{"formula": "LiTlNpBr5", "sg": "C2/c, no. 15", "xc": "r2SCAN+rVV10", "unit-cell volume (32 atoms) [Å³]": 1085, "volume per atom [Å³]": 33.91}
{"formula": "Mo6RhGa", "sg": "Pm-3", "xc": "TM", "unit-cell volume [Å³]": 121.0, "number of atoms in the cell": 8}
{"formula": "CoN", "sg": "F-43m, no. 216", "xc": "DFT (PBEsol)", "unit-cell volume [Å³]": 73.97, "number of formula units Z": 4}
{"formula": "MgAgZn", "sg": "I4mm, no. 107", "xc": "DFT (PBEsol)", "unit-cell volume [Å³]": 99.00, "number of formula units Z": 2, "volume per atom [Å³]": 16.50}
{"formula": "PtS", "sg": "P4_2/mmc, no. 131", "xc": "DFT (LDA)", "unit-cell volume [Å³]": 71.63, "number of atoms in the cell": 4}
{"formula": "Bi4Te3S3", "sg": "R3m, no. 160", "xc": "vdW-DF-cx", "unit-cell volume (hexagonal axes) [Å³]": 885.0, "number of formula units Z": 3, "volume per atom [Å³]": 29.50}
{"formula": "La3Zr5Ta2", "sg": "P4/mmm", "xc": "DFT (r2SCAN)", "unit-cell volume [Å³]": 257.2, "number of atoms in the cell": 10}
{"formula": "Nd4TiSn3O14", "sg": "R-3m, no. 166", "xc": "DFT (r2SCAN)", "unit-cell volume (hexagonal axes, 66 atoms) [Å³]": 879.1}
{"formula": "FrCs3H4O4", "sg": "P1", "xc": "DFT (PBEsol)", "unit-cell volume [Å³]": 213.8, "number of atoms in the cell": 12}
{"formula": "Zn2CrFe3O8", "sg": "R-3m, no. 166", "xc": "PBE+U", "unit-cell volume (hexagonal axes, Z = 3) [Å³]": 464.1}
{"formula": "CsGaS2-mC16", "xc": "DFT (r2SCAN)", "unit-cell volume (Z = 4) [Å³]": 505.1}
{"formula": "HfTiRh6", "sg": "P4/mmm", "xc": "PET-OMat-S (machine-learned potential)", "unit-cell volume [Å³]": 118.2, "number of formula units Z": 1}
{"formula": "CrNi3", "sg": "Pmmm, no. 47", "xc": "DFT (PBEsol)", "unit-cell volume [Å³]": 41.87, "number of formula units Z": 1}
{"formula": "WRh2", "sg": "Cmcm, no. 63", "xc": "optB88-vdW", "unit-cell volume (12 atoms) [Å³]": 174.3}
{"formula": "InAlO2", "sg": "Cm, no. 8", "xc": "MACE-MPA-0 (machine-learned potential)", "unit-cell volume (16 atoms) [Å³]": 289.7, "volume per atom [Å³]": 18.11}
{"formula": "CuSnAsSe", "sg": "R3m", "xc": "DFT (LDA)", "unit-cell volume (hexagonal axes) [Å³]": 279.0, "number of atoms in the cell": 12}
{"formula": "MgO", "sg": "P4_2/mnm, no. 136", "xc": "rigid-ion Morse (force field)", "unit-cell volume [Å³]": 100.9, "number of formula units Z": 4}
{"formula": "ZnO", "sg": "F-43m, no. 216", "xc": "DFT (PBEsol)", "unit-cell volume (Z = 4) [Å³]": 94.76, "volume per atom [Å³]": 11.84}
{"formula": "KYCd2Te4", "sg": "P-3m1, no. 164", "xc": "r2SCAN+rVV10", "unit-cell volume (Z = 1) [Å³]": 279.9}
{"formula": "AuCuSn2", "sg": "P3m1", "xc": "CHGNet 0.3.0 (machine-learned potential)", "unit-cell volume [Å³]": 258.5, "number of formula units Z": 3}
{"formula": "cubic ZrO2", "sg": "Fm-3m", "xc": "DFT (PBE)", "unit-cell volume [Å³]": 133.8, "number of atoms in the cell": 12}
{"formula": "MgLaScO4", "sg": "I4mm, no. 107", "xc": "SCAN", "unit-cell volume (14 atoms) [Å³]": 170.6}
{"formula": "InGa5B2As8", "sg": "R3m, no. 160", "xc": "DFT (PBEsol)", "unit-cell volume (hexagonal axes) [Å³]": 1010, "number of formula units Z": 3}
{"formula": "Sn2Ge2S7Se", "sg": "P3m1", "xc": "PET-OMat-S+D3(BJ) (machine-learned potential)", "unit-cell volume [Å³]": 259.7, "number of atoms in the cell": 12, "volume per atom [Å³]": 21.64}